## Ir2 Pt4 W1 (C2/m)
r2SCAN meta-GGA results
energy above the convex hull: 62 meV atom⁻¹
E_coh: 6.60 eV atom⁻¹
D(E_F): 0.75 per eV per atom
band value of the electronic specific heat coefficient: 12.46 mJ/(mol K²)
calculated density: 21.35 g/cm^3
DFT+SOC formation energy: -0.164 eV atom⁻¹

## Au1 Ba2 Zn5 (Cmcm)
r2SCAN meta-GGA results
energy above the convex hull: 78 meV atom⁻¹
E_coh: 2.17 eV atom⁻¹
D(E_F): 0.53 per eV per atom
band value of the electronic specific heat coefficient: 10.00 mJ/(mol K²)
calculated density: 7.03 g/cm^3
DFT+SOC formation energy: -0.314 eV atom⁻¹

## Co1 Ni2 Ta1 (P4/mmm)
r2SCAN meta-GGA results
energy above the convex hull: 34 meV atom⁻¹
E_coh: 5.73 eV atom⁻¹
D(E_F): 0.14 per eV per atom
band value of the electronic specific heat coefficient: 1.32 mJ/(mol K²)
calculated density: 12.5 g/cm^3
DFT+SOC formation energy: -0.240 eV atom⁻¹

## monoclinic V6C5 (C2/m)
r2SCAN meta-GGA results
energy above the convex hull: 0.0 meV atom⁻¹
E_coh: 6.67 eV atom⁻¹
D(E_F): 0.56 per eV per atom
band value of the electronic specific heat coefficient: 14.6 mJ/(mol K²)
calculated density: 5.70 g/cm^3

## Au4 In1 Pd4 (I4/mmm)
r2SCAN meta-GGA results
energy above the convex hull: 58 meV atom⁻¹
E_coh: 3.83 eV atom⁻¹
D(E_F): 0.34 per eV per atom
band value of the electronic specific heat coefficient: 7.20 mJ/(mol K²)
calculated density: 14.8 g/cm^3
DFT+SOC formation energy: -0.230 eV atom⁻¹

## B6 Fe3 Tb4 (C2/m)
r2SCAN meta-GGA results
energy above the convex hull: 70 meV atom⁻¹
D(E_F): 0.28 per eV per atom
band value of the electronic specific heat coefficient: 8.6 mJ/(mol K²)
calculated density: 7.99 g/cm^3
total moment (4f moments not included): 0.00 μB per formula unit

## Ca2 In1 Ni16 (R3m)
r2SCAN meta-GGA results
energy above the convex hull: 40 meV atom⁻¹
E_coh: 4.31 eV atom⁻¹
D(E_F): 1.07 per eV per atom
band value of the electronic specific heat coefficient: 48.1 mJ/(mol K²)
calculated density: 7.77 g/cm^3

## La5CS4 (I4/m)
r2SCAN meta-GGA results
energy above the convex hull: 15 meV atom⁻¹
E_coh: 5.91 eV atom⁻¹
D(E_F): 0.42 per eV per atom
band value of the electronic specific heat coefficient: 9.9 mJ/(mol K²)
calculated density: 5.58 g/cm^3

## Ge5 Te1 Y8 (I-4)
r2SCAN meta-GGA results
energy above the convex hull: 49 meV atom⁻¹
E_coh: 4.95 eV atom⁻¹
D(E_F): 0.55 per eV per atom
band value of the electronic specific heat coefficient: 18.2 mJ/(mol K²)
calculated density: 5.66 g/cm^3
DFT+SOC formation energy: -1.046 eV atom⁻¹

## TiTaFeIr (F-43m)
r2SCAN meta-GGA results
energy above the convex hull: 75 meV atom⁻¹
E_coh: 6.60 eV atom⁻¹
D(E_F): 0.59 per eV per atom
band value of the electronic specific heat coefficient: 5.52 mJ/(mol K²)
calculated density: 13.3 g/cm^3
DFT+SOC formation energy: -0.501 eV atom⁻¹

## Au2 Sn1 U1 (I4/mmm)
r2SCAN meta-GGA results
energy above the convex hull: 0.0 meV atom⁻¹
E_coh: 4.33 eV atom⁻¹
D(E_F): 0.42 per eV per atom
band value of the electronic specific heat coefficient: 4.00 mJ/(mol K²)
calculated density: 14.03 g/cm^3
DFT+SOC formation energy: -0.426 eV atom⁻¹

## Ce3 Ni2 Si4 (C2/m)
r2SCAN meta-GGA results
energy above the convex hull: 4 meV atom⁻¹
E_coh: 5.24 eV atom⁻¹
D(E_F): 1.14 per eV per atom
band value of the electronic specific heat coefficient: 24.21 mJ/(mol K²)
calculated density: 6.10 g/cm^3